First-principles data

Compound & Space group & Case & Functional & Remark & Mean in-plane normal stress in the tension-positive convention [GPa] \\
\hline
HfTiO$_{4}$ & Pmmm & ε$_{biax}$ = +2% in the (001) plane & r2SCAN & - & 11.09 \\
infinite-layer CaCuO$_{2}$ & - & ε$_{biax}$ = -1% in the (100) plane & PBE+D3(BJ) & doubtful & -2.269 \\